Calculated properties

crystal & space group & functional & thermal pressure at 300 K (a) [MPa/K] & thermal pressure at 300 K (b) [MPa/K] & thermal pressure at 300 K (c) [MPa/K] \\
\hline
tetragonal chromium monoboride & - & r²SCAN & 5.2 & 5.2 & 4.3 \\
rutile germania & P4$_2$/mnm, No. 136 & r²SCAN & 3.8 & 3.8 & 3.9 \\